tetragonal Mg2Ir5BeB2 [No. 127]
functional: r2SCAN meta-GGA
ΔE_f: -0.56 eV/atom

monoclinic CaPbSiO5 [No. 15]
functional: r2SCAN meta-GGA
V_zz at the Si nucleus: -0.97 ×10²¹ V/m²
EFG asymmetry parameter η at the Si site: 0.81

CuMnFeO4 [P4122]
functional: r2SCAN+U
occupation n_2p per O atom: 5.1
centroid of the occupied O 2p PDOS (E_VBM = 0): -4.63 eV

SrV2(PO4)2·2H2O [C2/m]
functional: r2SCAN+U
effective mass of electrons: 0.52 m₀